We ran r²SCAN on Ag2AlSn (P4/mmm, #123) and found that its Ag 4d partial density of states at the Fermi level per eV per Ag atom is 0.057, its Al 3p partial density of states at the Fermi level per eV per Al atom is 0.35, its Sn 5s partial density of states at the Fermi level per eV per Sn atom is 0.088 and its Sn 5p partial density of states at the Fermi level per eV per Sn atom is 0.37.

When YFe2GeC (Cmcm, #63) is calculated with r²SCAN, the Y 4d partial density of states at the Fermi level per eV per Y atom is 0.22, the Fe 3d partial density of states at the Fermi level per eV per Fe atom is 0.39, the Ge 4s partial density of states at the Fermi level per eV per Ge atom is 0.007, the Ge 4p partial density of states at the Fermi level per eV per Ge atom is 0.15 and the C 2p partial density of states at the Fermi level per eV per C atom is 0.093.

When ScNi2Cu (P4/mmm, #123) is calculated with r²SCAN, the Sc 3d partial density of states at the Fermi level per eV per Sc atom is 0.11, the Ni 3d partial density of states at the Fermi level per eV per Ni atom is 0.16 and the Cu 3d partial density of states at the Fermi level per eV per Cu atom is 0.10.

We ran r²SCAN on Y2Sc (I4/mmm, #139) and found that its Y 4d partial density of states at the Fermi level per eV per Y atom is 0.80 and its Sc 3d partial density of states at the Fermi level per eV per Sc atom is 1.02.